DFT results

| Crystal | Symmetry | Theory | Remark | Result |
|---|---|---|---|---|
| Ni5Cu3Au | No. 44 | GGA-PBEsol | another spin order may be lower | magnetic moment per formula unit 1.58 μB |
| PbSnMo2S6 | P2 | r2SCAN+rVV10 | - | total spin moment 0.00 μB per formula unit |